With r2SCAN+rVV10, we obtain for tetragonal La2Sc2Bi2P [I4/mmm, tetragonal] a dip position in the reflection spectrum of 690 nm and a reflectivity at the dip of 35 %. Calculations on hexagonal Mg4RhIrSi2 [P-6m2, hexagonal] with r2SCAN yield a dip position in the reflection spectrum of 620 nm and a reflectivity at the dip of 47 %. With r2SCAN, we obtain for Ru2ZrIn [Fm-3m] a dip position in the reflection spectrum of 510 nm and a reflectivity at the dip of 38 %. With r2SCAN, we obtain for tetragonal Ca2PtCu3Sn4 [P-4m2, tetragonal] a dip position in the reflection spectrum of 520 nm and a reflectivity at the dip of 42 %. Calculations on monoclinic HfZrS [C2/m, monoclinic] with r2SCAN yield a dip position in the reflection spectrum of 440 nm and a reflectivity at the dip of 45 %. With r2SCAN, we obtain for hexagonal CaAg3In2 [P63/mmc, hexagonal] a dip position in the reflection spectrum of 630 nm and a reflectivity at the dip of 66 %. Calculations on orthorhombic MgNiAs [Pnma, orthorhombic] with r2SCAN yield a dip position in the reflection spectrum of 710 nm and a reflectivity at the dip of 32 %. Calculations on orthorhombic ScHfNi2Ga4 [Amm2, orthorhombic] with r2SCAN yield a dip position in the reflection spectrum of 400 nm and a reflectivity at the dip of 44 %. With r2SCAN, we obtain for Ti3Rh2Ir [P4/mmm] a dip position in the reflection spectrum of 500 nm and a reflectivity at the dip of 50 %. With r2SCAN, we obtain for hexagonal Y2Ir3Si [P63/mmc, hexagonal] a dip position in the reflection spectrum of 580 nm and a reflectivity at the dip of 46 %. Calculations on CaLaPt4 [F-43m] with r2SCAN yield a dip position in the reflection spectrum of 490 nm and a reflectivity at the dip of 43 %. Calculations on cubic Ca3Rh4Ge4 [I-43m, cubic] with r2SCAN yield a dip position in the reflection spectrum of 540 nm and a reflectivity at the dip of 42 %. With r2SCAN, we obtain for Ti5PtSb3 [P63/mcm] a dip position in the reflection spectrum of 410 nm and a reflectivity at the dip of 41 %. With r2SCAN+rVV10, we obtain for RbAg2Br6 [C2/m] a dip position in the reflection spectrum of 430 nm and a reflectivity at the dip of 4 %. Calculations on orthorhombic Ca5LaZn6 [Cmmm, orthorhombic] with r2SCAN yield a dip position in the reflection spectrum of 690 nm and a reflectivity at the dip of 57 %. Calculations on MgRh2Si [Fm-3m] with r2SCAN yield a dip position in the reflection spectrum of 400 nm and a reflectivity at the dip of 35 %. With r2SCAN, we obtain for tetragonal Y2Cu4Ga3Sn [P-4m2, tetragonal] a dip position in the reflection spectrum of 400 nm and a reflectivity at the dip of 44 %. With r2SCAN, we obtain for tetragonal Sr2MgAu4Zn3 [P-4m2, tetragonal] a dip position in the reflection spectrum of 630 nm and a reflectivity at the dip of 71 %. Calculations on cubic MgNi2Ga [Fm-3m, cubic] with r2SCAN yield a dip position in the reflection spectrum of 440 nm and a reflectivity at the dip of 29 %. With r2SCAN, we obtain for cubic ScRuIrSi [F-43m, cubic] a dip position in the reflection spectrum of 400 nm and a reflectivity at the dip of 39 %. With r2SCAN, we obtain for tetragonal Sc4Cu3Ag [P4/mmm, tetragonal] a dip position in the reflection spectrum of 480 nm and a reflectivity at the dip of 29 %. With r2SCAN, we obtain for tetragonal Pa2Pt4BeSi3 [P-4m2, tetragonal] a dip position in the reflection spectrum of 700 nm and a reflectivity at the dip of 53 %. With r2SCAN, we obtain for cubic ZrCo4Ag [F-43m, cubic] a dip position in the reflection spectrum of 400 nm and a reflectivity at the dip of 50 %. Calculations on rhombohedral La8Ge3PTe4 [R-3m, rhombohedral] with r2SCAN+rVV10 yield a dip position in the reflection spectrum of 620 nm and a reflectivity at the dip of 29 %.